Calculated properties

Calculations on Ga2Se3 (space group R-3c) with PBEsol yield a volume of the unit cell (hexagonal axes, 30 atoms) of 638.8 Å³.
With r2SCAN+rVV10, we obtain for SrRh2Bi2 (space group P4/nmm) a conventional cell volume of 237.7 Å³, a number of atoms in the cell of 10 and a volume per atom of 23.77 Å³.
With r2SCAN, we obtain for Ca2YP (space group Ibam) a unit cell volume (Z = 8) of 1071 Å³.
Calculations on tau-Co23B6 with r2SCAN yield a volume of the unit cell (Z = 4) of 1116 Å³.